a Pd2Nb(110) slab (Immm) (outermost layer Pd2Nb, subsurface Pd2Nb) was studied in r2SCAN meta-GGA, where its surface energy equals 2.0 J/m².